{"formula": "1T-SnSeS", "xc": "r2SCAN+rVV10", "field gradient Vzz (Sn) [×10²¹ V/m²]": 0.71, "field gradient's asymmetry (Sn)": 0.00, "field gradient Vzz (Se) [×10²¹ V/m²]": -5.40, "field gradient's asymmetry (Se)": 0.00, "field gradient Vzz (S) [×10²¹ V/m²]": -5.89, "field gradient's asymmetry (S)": 0.00}
{"formula": "L12 LaPd3", "xc": "r2SCAN", "electrons per atom (filled shells, La 5d)": 2.2, "band centre from the Fermi level (filled shells, La 5d) [eV]": -2.99, "electrons per atom (filled shells, La 4f)": 0.3, "band centre from the Fermi level (filled shells, La 4f) [eV]": -2.47, "electrons per atom (filled shells, Pd 4d)": 9.3, "band centre from the Fermi level (filled shells, Pd 4d) [eV]": -2.71}
{"formula": "CoGaCr4S8", "sg": "F-43m, #216", "xc": "r2SCAN and PBEsol+U", "largest shear thickness coupling k2 [%]": 0.6, "largest clamped film e31f [C/m²]": 0.21, "largest harvesting figure [GPa]": 0.34}
{"formula": "Sc4Rh3Ge", "sg": "Pmmm, #47", "xc": "r2SCAN", "unscreened plasma energy of free electrons [eV]": 4.16, "least unscreened plasma energy over polarisations [eV]": 3.75, "lowest plasmon [eV]": 13.50, "plasmonic quality −ε1/ε2 at 633 nm": 0.39, "sunlight absorbed by an opaque piece [%]": 42, "daylight through a 10 nm film [%]": 43}